Q: What does r2SCAN give for NaVTcS3 [P-1]?
A: The energy above the convex hull is 74 meV per atom, the energy of cohesion is 4.49 eV/atom and the density is 4.03 g/cm^3.